Calculated properties

We ran r²SCAN, an upper bound on MgZnO2 (P3m1) and found that its polar well depth is 5.3 meV atom⁻¹ and its polarization switching barrier is 24.8 meV atom⁻¹.